Simulation summary

r2SCAN gives trigonal PdLiRbF6 (space group P312, no. 149) a cell volume V (Z = 1) of 145.5 Å³.
r2SCAN gives orthorhombic Zn2AuMg (space group Cmcm, no. 63) a cell volume V of 277.9 Å³ and a number of atoms in the cell of 16.
PBEsol gives rhombohedral Zn2Ge2N3Cl3 (space group R3, no. 146) a cell volume V (hexagonal axes, Z = 3) of 434.5 Å³ and a volume per atom of 14.48 Å³.
r2SCAN predicts that rhombohedral Pd3Hf (space group R-3m, no. 166) has a cell volume V (hexagonal axes, 36 atoms) of 568.5 Å³ and a volume per atom of 15.79 Å³.
r2SCAN+rVV10 predicts that monoclinic InBa6I5 (space group C2/m, no. 12) has a cell volume V (Z = 2) of 1044 Å³ and a volume per atom of 43.52 Å³.
r2SCAN+rVV10 gives monoclinic Ag3CsSe2 (space group C2/m, no. 12) a cell volume V (24 atoms) of 613.9 Å³.
PET-OMAD-S (machine-learned potential) gives In2Ga3P5 (space group R3m) a cell volume V (hexagonal axes) of 666.2 Å³, a number of atoms in the cell of 30 and a volume per atom of 22.21 Å³.
LDA gives hexagonal Rh2Ti (space group P6_3/mmc, no. 194) a cell volume V of 82.21 Å³, a number of atoms in the cell of 6 and a volume per atom of 13.70 Å³.
PBE predicts that orthorhombic InPdAu2 (space group Pmmm, no. 47) has a cell volume V of 72.09 Å³ and a number of atoms in the cell of 4.
r2SCAN gives tetragonal In4PdY5 (space group P4/mmm, no. 123) a cell volume V (10 atoms) of 255.0 Å³.
GAM predicts that tetragonal Cu3YGe (space group P4mm, no. 99) has a cell volume V (Z = 1) of 85.83 Å³.
HSE06 gives Co10Ge3O16 (space group R-3m) a cell volume V (hexagonal axes) of 887.4 Å³, a number of formula units Z of 3 and a volume per atom of 10.20 Å³.